Computed values

formula, space group, functional, result
PtO(PO4), No. 15, DFT (r2SCAN), hull distance 108 meV per atom; E_coh per atom 4.62 eV per atom; total density of states (TDOS) at EF 0.22 per eV per atom; bare electronic specific heat coefficient γ 3.64 mJ/(mol K²); density ρ 6.34 g/cm^3; formation energy per atom including spin-orbit coupling -1.316 eV per atom
double perovskite NaCa2IO6, -, DFT (r2SCAN), "constant-volume heat capacity (Cv, 50 K) 27 J/(mol K); constant-volume heat capacity (Cv, 100 K) 79 J/(mol K); constant-volume heat capacity (Cv, 200 K) 152 J/(mol K); constant-volume heat capacity (Cv, 298 K) 191 J/(mol K); constant-volume heat capacity (Cv, 600 K) 231 J/(mol K); constant-volume heat capacity (Cv, 1000 K) 242 J/(mol K)"
AgIn, No. 11, DFT (r2SCAN), hull distance 41 meV per atom; E_coh per atom 2.65 eV per atom; total density of states (TDOS) at EF 0.27 per eV per atom; bare electronic specific heat coefficient γ 1.30 mJ/(mol K²); density ρ 8.83 g/cm^3
Ba3Rh2HfO9, P-3m1, DFT (r2SCAN), hull distance 39 meV per atom; E_coh per atom 5.68 eV per atom; total density of states (TDOS) at EF 0.53 per eV per atom; bare electronic specific heat coefficient γ 18.9 mJ/(mol K²); density ρ 7.80 g/cm^3; formation energy per atom including spin-orbit coupling -2.424 eV per atom
CrSnSe2, No. 11, r2SCAN+rVV10, hull distance 75 meV per atom; E_coh per atom 3.72 eV per atom; total density of states (TDOS) at EF 0.33 per eV per atom; bare electronic specific heat coefficient γ 3.12 mJ/(mol K²); density ρ 5.85 g/cm^3; formation energy per atom including spin-orbit coupling -0.564 eV per atom
Ce2Ir3Be, No. 166, DFT (r2SCAN), hull distance 5 meV per atom; E_coh per atom 6.31 eV per atom; total density of states (TDOS) at EF 0.84 per eV per atom; bare electronic specific heat coefficient γ 11.88 mJ/(mol K²); density ρ 14.07 g/cm^3; formation energy per atom including spin-orbit coupling -0.789 eV per atom
CaGaO(BO3), Ccc2, DFT (r2SCAN), "constant-volume heat capacity (Cv, 50 K) 18.9 J/(mol K); constant-volume heat capacity (Cv, 100 K) 51.1 J/(mol K); constant-volume heat capacity (Cv, 200 K) 93.1 J/(mol K); constant-volume heat capacity (Cv, 298 K) 116.9 J/(mol K); constant-volume heat capacity (Cv, 600 K) 151.2 J/(mol K); constant-volume heat capacity (Cv, 1000 K) 165.2 J/(mol K)"
Pd2Al3Sn, No. 224, DFT-PBEsol, direction-averaged CLTE at 300 K 10.43 ppm/°C; Grüneisen constant γ at 300 K 1.712; isobaric heat capacity at 300 K 143.04 J/(mol K); S at 298.15 K 189.12 J/(mol K)
BaMg4Si3, No. 123, DFT (r2SCAN), hull distance 0.0 meV per atom; E_coh per atom 3.20 eV per atom; total density of states (TDOS) at EF 0.11 per eV per atom; bare electronic specific heat coefficient γ 2.00 mJ/(mol K²); density ρ 2.90 g/cm^3
Zr5Rh2Al4, No. 55, DFT (r2SCAN), hull distance 40 meV per atom; E_coh per atom 5.56 eV per atom; total density of states (TDOS) at EF 0.39 per eV per atom; bare electronic specific heat coefficient γ 10.1 mJ/(mol K²); density ρ 6.19 g/cm^3
K2ZnZrSe3S, No. 6, "r2SCAN+rVV10, harmonic", r2SCAN first phonon gap ω_top/ω_bottom (no gap = 1) 1; zero-point energy (r2SCAN) 27.0 meV per atom; r2SCAN phonon entropy Sph(298 K) 296.8 J/(mol K)
Sr2Au4Zn5, Fmmm, DFT (r2SCAN), hull distance 28 meV per atom; E_coh per atom 2.73 eV per atom; total density of states (TDOS) at EF 0.43 per eV per atom; bare electronic specific heat coefficient γ 11.1 mJ/(mol K²); density ρ 9.42 g/cm^3; formation energy per atom including spin-orbit coupling -0.501 eV per atom
Pt5Zn4Ga, P4/mmm, DFT (r2SCAN), hull distance 27 meV per atom; E_coh per atom 4.33 eV per atom; total density of states (TDOS) at EF 0.21 per eV per atom; bare electronic specific heat coefficient γ 5.1 mJ/(mol K²); density ρ 15.2 g/cm^3; formation energy per atom including spin-orbit coupling -0.587 eV per atom
Co2ZnAl, No. 123, DFT (r2SCAN), hull distance 102 meV per atom; E_coh per atom 3.83 eV per atom; total density of states (TDOS) at EF 0.54 per eV per atom; bare electronic specific heat coefficient γ 5.12 mJ/(mol K²); density ρ 7.51 g/cm^3
Ho2O2(SO4), No. 15, "r2SCAN, harmonic, at constant volume", isochoric heat capacity at 298 K from r2SCAN harmonic lattice dynamics 156.6 J/(mol K)
CaZnGaAl2, No. 107, DFT (r2SCAN), hull distance 0.0 meV per atom; E_coh per atom 3.13 eV per atom; total density of states (TDOS) at EF 0.19 per eV per atom; bare electronic specific heat coefficient γ 2.25 mJ/(mol K²); density ρ 3.97 g/cm^3
Cu3(PO4)F3, No. 146, DFT (r2SCAN), vibrational contribution to the entropy at 50 K 33 J/(mol K); vibrational contribution to the entropy at 100 K 86 J/(mol K); vibrational contribution to the entropy at 200 K 179 J/(mol K); vibrational contribution to the entropy at 298 K 254 J/(mol K); vibrational contribution to the entropy at 600 K 415 J/(mol K); vibrational contribution to the entropy at 1000 K 547 J/(mol K)
La2Co2Ge, No. 166, PBEsol+DMFT, Sommerfeld coefficient γ 12.045 mJ/(mol K²)
KRuS3, No. 166, PBEsol+DMFT, Sommerfeld coefficient γ 4.825 mJ/(mol K²)
LaSi3N5, No. 19, DFT (r2SCAN), vibrational contribution to the entropy at 50 K 6.3 J/(mol K); vibrational contribution to the entropy at 100 K 26.1 J/(mol K); vibrational contribution to the entropy at 200 K 72.9 J/(mol K); vibrational contribution to the entropy at 298 K 118.8 J/(mol K); vibrational contribution to the entropy at 600 K 234.9 J/(mol K); vibrational contribution to the entropy at 1000 K 338.4 J/(mol K)
Sc2MgAu2Zn2Al, No. 115, DFT (r2SCAN), hull distance 41 meV per atom; E_coh per atom 3.47 eV per atom; total density of states (TDOS) at EF 0.26 per eV per atom; bare electronic specific heat coefficient γ 4.96 mJ/(mol K²); density ρ 8.00 g/cm^3; formation energy per atom including spin-orbit coupling -0.599 eV per atom
SrPdCu2Ga, No. 44, DFT (r2SCAN), hull distance 116 meV per atom; E_coh per atom 3.62 eV per atom; total density of states (TDOS) at EF 0.51 per eV per atom; bare electronic specific heat coefficient γ 6.05 mJ/(mol K²); density ρ 6.94 g/cm^3
Sc4RuAl3, No. 123, DFT (r2SCAN), hull distance 2 meV per atom; E_coh per atom 4.71 eV per atom; total density of states (TDOS) at EF 0.33 per eV per atom; bare electronic specific heat coefficient γ 6.24 mJ/(mol K²); density ρ 4.06 g/cm^3
Ca2AlTiO6, No. 12, DFT (r2SCAN), hull distance 81 meV per atom; E_coh per atom 6.09 eV per atom; total density of states (TDOS) at EF 0.38 per eV per atom; bare electronic specific heat coefficient γ 8.9 mJ/(mol K²); density ρ 3.87 g/cm^3